Calculated properties

MnNb7S4 in P4mm; r2SCAN+rVV10; total magnetic moment per formula unit: 2.48 μB
RhRuZrY4N in C2, monoclinic; GGA-PBEsol; net moment: 0.00 μB/formula unit
Mo3PbO8 in Immm; HSE06 (remark: another spin order may be lower); net magnetic moment: 4.00 μB/formula unit
rubidium lanthanum gold sulfide Rb3La2AuS4 in P21/c, monoclinic; r2SCANh; net magnetic moment: 0.00 μB/formula unit
FeCo7 in P4/mmm; rMS-RPBEl; magnetic moment per formula unit: 15.04 μB
CsAgHfTe3 in Cmcm; r2SCANh; total magnetic moment: 0.00 μB per formula unit
strontium gadolinium silver germanide SrGdAgGe3 in Fddd, orthorhombic; PBE+U; total spin moment: 0.00 μB/formula unit
barium manganese nitride BaMn2N2 in Immm, orthorhombic; r²SCAN; net magnetic moment per f.u.: 0.00 Bohr magnetons